Computed values

r²SCAN+rVV10 predicts that the 193Ir Mössbauer resonance in monoclinic WIrTe4 in No. 8 has an isomer shift against Ir metal (Ir) of -0.69 mm/s.
r²SCAN+rVV10 with HSE06 band edges predicts that a film of BaTe(100) on Ta3N5(001) has a valence offset (film less substrate) of 0.858 eV and a conduction offset (film less substrate) of 0.666 eV.
r²SCAN+rVV10 predicts that CaSb2Te4 in R-3m has a mean phonon frequency (Ca) of 165 cm-1, a mean phonon frequency (Sb) of 91 cm-1 and a mean phonon frequency (Te) of 90 cm-1.
r²SCAN+rVV10 predicts that bilayer FeO(OH) (remark: this method failed a lab check: normal stiffness) has a normal stiffness of 195.1 GPa/nm.
r²SCAN gives a (110)-oriented surface of α-zinc metaphosphate in No. 15 a surface energy of 0.6 J/m².
r²SCAN predicts that SrCaPd2Ga2 in P-3m1 has a unscreened plasma energy of free electrons of 5.56 eV, a least unscreened plasma energy over polarisations of 3.34 eV, a lowest plasmon of 11.31 eV, a plasmonic quality −ε1/ε2 at 633 nm of 1.9 and a sunlight absorbed by an opaque piece of 30 %.
r²SCAN gives monoclinic Ga6PdMg2 in No. 12 a states at the Fermi level per eV per atom of its element (Pd 4d) of 0.18, a states at the Fermi level per eV per atom of its element (Ga 4s) of 0.094 and a states at the Fermi level per eV per atom of its element (Ga 4p) of 0.26.
HSE gives a vacant Be site adjacent to a substitutional B impurity at the Be site in wurtzite beryllium monoxide (remark: some electrons of B_Be–v_Be(-5) may be the host's own; B_Be–v_Be(-5) may not be converged; shallow levels aren't counted) a lowest stable charge of -5 e.
PET-MAD-S 1.6 (machine-learned potential) predicts that hexagonal zirconium dialuminide (ZrAl2) in No. 191 (uniaxial strain ε = -4.5% along [1-100]) has a lowest optical phonon at the zone centre (negative if imaginary) of 135.8 cm⁻¹.
GGA-PBEsol predicts that keatite (SiO2) in P43212 (-4.5% uniaxial strain along [110]) has a mean electron mass of 0.54 electron masses. Measurements on SiO2 (amorphous) find an electron mass of 0.5 m_e (film, tunnelling effective mass, thermally grown thin oxide, Fowler-Nordheim tunnelling).
r²SCAN predicts that La2Au4SnGe3 in P-4m2 has a theoretical band gap with spin-orbit coupling of 0.00 eV.
r²SCAN+rVV10 gives the (112) surface of KPdPS4 in P42/mnm (ending in half a plane of P over S) a filled surface states above valence top of 0.94 eV, an empty surface states below conduction bottom of 0.12 eV and a tensile surface stress averaged over directions of 0.0 N/m.
r²SCAN predicts that orthorhombic GaZnCuMn in No. 47 has a quadrupole coupling size (Cu) of 8.35 MHz, a highest NQR line (Cu) of 4.44 MHz, a field gradient Vzz (Zn) of -2.52 ×10²¹ V/m², a field gradient's asymmetry (Zn) of 0.89, a quadrupole coupling size (Zn) of 7.43 MHz and a highest NQR line (Zn) of 2.00 MHz.
r²SCAN+rVV10 predicts that Fm-3m Al(111) on F-43m ScNiSb(110) (remark: this method failed a lab check: work of separation) has a work of separation of 1.86 J/m².
LDA gives wakefieldite (yttrium vanadate) (remark: doubtful: it includes the strain energy of another functional's geometry) an energy of formation of -3.4 eV per atom.
HSE06 with spin–orbit coupling predicts that mobile electrons in rhombohedral AlSiS in No. 166 has a Seebeck coefficient at 900 K (doping 1e+18 per cm³) of -679 μV/K, a Seebeck coefficient at 900 K (doping 1e+19 per cm³) of -481 μV/K, a Seebeck coefficient at 900 K (doping 1e+20 per cm³) of -285 μV/K and a Seebeck coefficient at 900 K (doping 1e+21 per cm³) of -113 μV/K.
r²SCAN predicts that hexagonal Al3Ir2La in No. 191 has a permittivity at 633 nm (ε1) of -4.4 and a permittivity at 633 nm (ε2) of 11.
HSE gives Nb on W's site next to O on S's site in 2H-WS2 in P63/mmc a binding energy (positive if they attract) (Nb_W(-1) + O_S(0) → Nb_W–O_S(-1)) of 0.19 eV.
r²SCAN+U gives trigonal Sn2FeSr3O9 in No. 164 a sizes of spin moments (with spin-orbit coupling, Fe) of 3.58 μB and a net spin moment (with spin-orbit coupling) of 4.00 μB per formula unit.
r²SCAN+rVV10 gives tetragonal YSmO2Br2 in No. 99 an electron density of states mass of 0.69 m_e, an effective density of conduction states at 300 K of 1.4e+19 per cm³, a distance to the next conduction band of 0.44 eV, a hole mass of 1.8 m_e, a hole density of states mass of 2.0 m_e and an effective density of valence states at 300 K of 7.3e+19 per cm³.
HSE06 with spin–orbit coupling predicts that the InxAl1−xAs (x = 0.375)/AlAs1−xSbx (x = 0.5625) heterojunction on a (001) InP substrate has an electron barrier from the first layer into the second of 0.227 eV, a hole barrier from the first layer into the second of -0.358 eV, a theoretical first layer's gap of 1.611 eV and a theoretical second layer's gap of 1.480 eV.
Boltzmann equation in r²SCAN+rVV10 gives monoclinic thorium tellurite (Th(TeO3)2) in No. 14 (temperature: 300) a mean lattice thermal conductivity in r2SCAN with dispersion forces at 300 K of 1.47 W/(m K), a lattice thermal conductivity in its worst direction at 300 K by the Boltzmann equation in r2SCAN of 1.27 W/(m K), a ratio of the best direction's lattice thermal conductivity to the worst's at 300 K by the Boltzmann equation in r2SCAN of 1.33, a mean width of the phonons, as a share of their frequency, at 300 K by the Boltzmann equation in r2SCAN of 3.20 % and a share of the lattice thermal conductivity that is tunnelling between modes at 300 K by the Boltzmann equation in r2SCAN of 22.00 %.
r²SCAN predicts that NaIF in I4/mmm has a volume of 24 Å³ per atom.
r²SCAN with HSE06 band edges predicts that a native In interstitial in orthorhombic SnIn2O5 in No. 63 (remark: further charges may be stable) has a transition level above valence band (+3/+2) of 2.79 eV and a transition level below conduction band (+3/+2) of 0.13 eV.